La6 O12 W1 (R-3), native La interstitial; r2SCAN with HSE06 band edges (remark: further charges may be stable); ε(2+/3+) − E_v: 3.06 eV; E_c − ε(2+/3+): 1.51 eV; ε(0/2+) − E_v: 3.36 eV; E_c − ε(0/2+): 1.21 eV
NbV2C2 (R-3m); DFT-r2SCAN (remark: without LO-TO splitting); highest optical phonon frequency at Γ: 625 cm^-1
Ge3 Ti5 (P63/mcm), Rh-on-Ti substitution (15-fold site), sublattice concentration 1/20; HSEsol; density of states N(E) averaged over approximately E_F ± 0.4 eV: 0.469 states/eV per atom
rock salt cadmium selenide, (111) slab, half a layer of Se termination above Cd; DFT-r2SCAN; isotropic part of the surface stress tensor (positive for tension): 0.0 N/m
Al0.5Ga0.5As0.125P0.875/Al0.1875Ga0.8125P on GaP(110); HSE06 + spin-orbit coupling; CBM of Al0.1875Ga0.8125P relative to Al0.5Ga0.5As0.125P0.875: 0.232 eV; VBM of Al0.5Ga0.5As0.125P0.875 relative to Al0.1875Ga0.8125P: -0.052 eV; calculated E_g(Al0.5Ga0.5As0.125P0.875): 2.058 eV; calculated E_g(Al0.1875Ga0.8125P): 2.237 eV
Co1 Rh1 Sc4 (C2/c); DFT-r2SCAN; atomic volume: 19.6 Å^3/atom
Cu4 K1 Mg1 O13 V3 (P21/m); DFT-HSE06; calculated direct gap E_g^dir: 3.30 eV
F6 In1 Rb2 Tl1 (R-3); DFT-r2SCAN; distance to the convex hull: 3 meV per atom; cohesive energy E_c: 3.87 eV per atom; ρ: 5.06 g/cm3; E_form (SOC): -2.728 eV per atom
Ba6MgZnSe8 (R32); DFT-HSE06; calculated E_gap: 2.67 eV
silicon monosulfide (SiS) (Cmc21), at a temperature of 300 K; r2SCAN+rVV10; phonon frequency at 50% of cumulative κ_lat (grain size 100 nm): 131 cm^-1; phonon frequency at 90% of cumulative κ_lat (grain size 100 nm): 285 cm^-1
pseudobrookite Sc2TiO5; DFT-r2SCAN; ρ: 3.62 g/cm3; cohesive energy E_c: 7.02 eV per atom
YF3 (P-3c1), Hf on Y's site; r2SCAN with HSE06 band edges (remark: further charges may be stable); number of unpaired spins in charge state +1: 0.00; number of unpaired spins in charge state 0: 1; number of unpaired spins in charge state -2: 1
Rh1 Sb1 Ta6 (Pm-3); DFT-r2SCAN; small-sphere absorption in water over the 400–700 nm range: 11 μm²/μm³; small-sphere absorption in water over the 700–1350 nm range: 3.0 μm²/μm³
Ir1 K1 O6 Rb2 (Fm-3m); DFT-r2SCAN; atomic volume: 17.4 Å^3/atom
YAg2O4 (C2/c); GW (G₀W₀@r2SCAN); quasiparticle weight at the valence band maximum: 0.68; quasiparticle weight at the conduction band minimum: 0.69
Br8 In2 K1 Li1 (I-4m2); r2SCAN+rVV10 shifted to the HSE06 gap; refractive index for 589 nm light polarised normal to the c axis: 1.78; index of refraction along c at a wavelength of 589 nm: 1.90